Computed values

Sb2Te2S (R-3m)
functional: r2SCAN + SOC
remark: The undoped crystal's own electrons and holes change the coefficient by 10 μV/K or more up to 10¹⁸ per cm³ at 300 K, up to 10¹⁹ at 600 K and up to 10¹⁹ at 900 K, and the second set's often at heavier doping and lower temperature too. Those values hang on the gap, and on giving electrons and holes the same relaxation time. r2SCAN usually makes a gap too narrow. HSE06 gives these bands a gap of 0.15 eV
intrinsic σ/τ along the a axis at 600 K: 0.62 ×10¹⁸ per Ω m s
intrinsic σ/τ along the a axis at 900 K: 1.9 ×10¹⁸ per Ω m s
relaxation-time-normalized electrical conductivity of the undoped crystal parallel to the c axis at 600 K: 0.24 ×10¹⁸ per Ω m s
relaxation-time-normalized electrical conductivity of the undoped crystal parallel to the c axis at 900 K: 0.66 ×10¹⁸ per Ω m s

Li2Ba6Ti16O39 (C2/m, no. 12)
functional: r2SCANh, of the electrons alone, at long wavelengths
optical birefringence: 0.125
n: 2.147